Calculated properties

Compound  Symmetry  Theory  Result
TiNiSi-type SnPdLa  -  DFT (r2SCAN)  unit cell volume 295.0 Å³; number of atoms in the cell 12
LuCsS2  No. 166  revTPSS  unit cell volume (hexagonal axes) 306.0 Å³; number of formula units Z 3; volume per atom 25.50 Å³
Al2GaSb3  No. 44  DFT (r2SCAN)  unit-cell volume (12 atoms) 352.2 Å³
AuNb3  No. 223  r2SCAN+SOC  cell volume (Z = 2) 141.6 Å³
Sc4P3S  No. 65  DFT-PBEsol  unit cell volume 285.5 Å³; number of atoms in the cell 16
face-centered cubic palladium  -  DFT (LDA)  cell volume V 56.70 Å³; number of atoms in the cell 4
Sr2Ca2SbBiSe  No. 107  DFT-PBEsol  unit cell volume (Z = 2) 480.1 Å³
NbMoB2  Amm2  DFT (r2SCAN)  unit-cell volume (8 atoms) 86.69 Å³
Ni3Mo2P  No. 194  DFT (r2SCAN)  unit cell volume (12 atoms) 141.8 Å³
Cs3BAs2  No. 15  r2SCAN+rVV10  cell volume (Z = 4) 919.4 Å³; volume per atom 38.31 Å³
SnSiGe2  No. 160  SevenNet-0 (machine-learned potential)  cell volume (hexagonal axes) 306.3 Å³; number of atoms in the cell 12
ScHfAu2Ga2  P-6m2  DFT (r2SCAN)  volume of the conventional unit cell (6 atoms) 109.6 Å³
strontium iron arsenide (SrFe2As2)  No. 139  PET-OMat-S (machine-learned potential)  cell volume V 183.9 Å³; number of atoms in the cell 10
PdCaBaSi3  No. 69  DFT (r2SCAN)  conventional cell volume 1131 Å³; number of atoms in the cell 48
strontium trisulfide (SrS3)  No. 41  hybrid DFT (HSE06)  unit cell volume 407.3 Å³; number of atoms in the cell 16
CBrN  No. 44  rVV10  cell volume V (Z = 2) 139.5 Å³; volume per atom 23.24 Å³